Simulation summary

At the r2SCAN+rVV10 level, ordered BiSI0.5Cl0.5 in Pmm2 shows a band gap pressure coefficient of -136 meV/GPa, a computed band-gap deformation potential dE_g/d ln V of 2.44 eV, a computed aV (lowest direct gap) of 2.76 eV and a bulk modulus of elasticity of 17.9 GPa.
According to r2SCAN, Mn2CoGe in Imm2 has a plasma frequency of 2.40 eV, a root mean square (RMS) electron velocity on the Fermi surface of 2.17 ×10⁵ m/s, a ρ0λ product of 21.2 ×10⁻¹⁶ Ω m², a lowest Drude plasma frequency of 1.22 eV, an ωp,max of 3.21 eV and a best-axis ρλ of 12.7 ×10⁻¹⁶ Ω m².
At the r2SCAN+U level, LuMnO3 in Pnma shows an avg. Bader charge (Lu) of 2.21 e, an avg. Bader charge (Mn) of 1.80 e and an avg. Bader charge (O) of -1.34 e.
According to HSE06, NbSiC2 in P63mc has a density of electronic states g(E) within roughly 0.2 eV on either side of the Fermi level of 0.328 states/eV per atom.
At the r2SCAN+rVV10 level, tetragonal SnO2(100)/hexagonal BeO(11-20) shows a work of separation W_sep of 0.849 J m-2, a shortest distance across the interface of 1.69 Å and a dipole potential step across the interface of 0.364 eV.
At the r2SCAN level, ordered K0.5Na0.5BiTi2O6 in Amm2 shows an energy above the convex hull of 20 meV/atom, a cohesive energy per atom of 5.61 eV per atom, a crystal density of 5.59 g/cc and a formation energy per atom including spin-orbit coupling of -2.602 eV per atom.
At the r2SCAN+rVV10 level, C12H9CdN3O4 in P-1 shows a K/μ of 3.30, a speed of sound (longitudinal) of 3.44 km/s, a shear wave velocity of 1.60 km/s, a vm of 1.80 km/s, a TD of 251 K and a minimum lattice thermal conductivity of 0.81 W m-1 K-1.
According to r2SCAN, a tantalum atom occupying a germanium lattice site in α-PbO2-type GeO2 in Pbcn (Ta doping level: 6.25%) has a unit-cell parameter a of 4.371 Å, a lattice constant b of 5.369 Å, a unit cell dimension c of 4.816 Å, an average bond length at the dopant site (6 nearest neighbors) of 1.981 Å and a change in cell volume per atom of 3.203 %.
At the evGW0@r2SCAN level, Sc2CuAlO5 in P3m1 (at the lattice parameters of Sc2CuGaO5) shows a computed E_gap of 1.43 eV.
At the HSEsol level, Nb3Ni2 in P6_3/mmc (sheared by +1.12% between the [11-20] and [0001] axes) shows a density of electronic states g(E) within roughly 0.2 eV on either side of the Fermi level of 0.817 states/eV per atom.
At the r2SCAN level, Mn2FeGa in Fm-3m shows an incompressibility of 110 GPa.
At the r2SCAN level, URu2Zn20 in Fd-3m shows a heat of formation of -0.16 eV per atom.